Calculated properties

According to r2SCAN+rVV10 with HSE06 band edges, I-42d CuAlTe2(110) on F-43m InAs(110), fit 3 (remark: this method missed its lab check) has a valence band offset (CuAlTe2 relative to InAs) of -0.11 eV and a conduction band offset (CuAlTe2 relative to InAs) of 1.71 eV.

At the r2SCAN shifted to the HSE06 gap level, GaRhF6 in R-3, No. 148 shows a n(E ⊥ c) at 589 nm of 1.67 and a refractive index for 589 nm light polarised parallel to the c-axis of 1.69.

At the r2SCAN+SOC level, free carriers (electrons) in Ag5AsSe4 in P1, No. 1 (remark: The undoped crystal's own electrons and holes change the coefficient by 10 μV/K or more up to 10¹⁸ per cm³ at 900 K, and the second set's often at heavier doping and lower temperature too. Those values hang on the gap, and on giving electrons and holes the same relaxation time. r2SCAN usually makes a gap too narrow. HSE06 gives these bands a gap of 1.52 eV) shows a Seebeck coefficient α for a doping density of 1e+18/cm³ at 900 K of -622 μV/K, a Seebeck coefficient α for a doping density of 1e+19/cm³ at 900 K of -452 μV/K, a Seebeck coefficient α for a doping density of 1e+20/cm³ at 900 K of -265 μV/K and a Seebeck coefficient α for a doping density of 1e+21/cm³ at 900 K of -114 μV/K.

According to r2SCAN and r2SCAN+rVV10, In3AlAs4 in P-43m, No. 215 (remark: signs depend on the cell's orientation) has an ionic contribution to the clamped EO tensor element r41 of 0.95 pm/V.

At the r²SCAN level, TaMnAl in Cmcm, No. 63 shows a max. atomic moment of 2.90 μB, a saturation magnetisation μ_0M_s of 0.00 T, a spin polarization ratio at the Fermi energy (absolute value) of 0.00 % and an E(lowest non-FM order) − E(FM) of -144 meV per magnetic atom.

According to r2SCAN+SOC, Al2GeO in I-42d (remark: The undoped crystal's own electrons and holes change the coefficient by 10 μV/K or more up to 10²⁰ per cm³ at 300 K, up to 10²¹ at 600 K and up to 10²¹ at 900 K, and the second set's often at heavier doping and lower temperature too. Those values hang on the overlap, and on giving electrons and holes the same relaxation time. r2SCAN can close a real gap. HSE06 gives these bands no gap) has a σa/τ (undoped, 300 K) of 44 ×10¹⁸ per Ω m s, a σa/τ (undoped, 600 K) of 46 ×10¹⁸ per Ω m s, a σa/τ (undoped, 900 K) of 50 ×10¹⁸ per Ω m s, an intrinsic c-axis conductivity normalised by the relaxation time τ at 300 K of 31 ×10¹⁸ per Ω m s, an intrinsic c-axis conductivity normalised by the relaxation time τ at 600 K of 33 ×10¹⁸ per Ω m s and an intrinsic c-axis conductivity normalised by the relaxation time τ at 900 K of 36 ×10¹⁸ per Ω m s.

According to HSE06+BSE, SrZrSi2O7 in C2, No. 5 (+1% (001) biaxial strain) has a binding energy of the lowest zero-momentum exciton of 1.371 eV, an optical gap (lowest bright exciton) of 5.228 eV and a refractive index n at 589 nm with electron-hole interaction of 1.894.

According to HSE, the Te–N complex (Te(P)–N(P)) in zincblende GaP has a pair binding energy (Fermi level at the valence band maximum, positive if bound) of 0.08 eV, a pair binding energy (Fermi level in the middle of the gap, positive if bound) of 0.08 eV and a pair binding energy (neutral pair from neutral constituents, positive if bound) of 0.34 eV.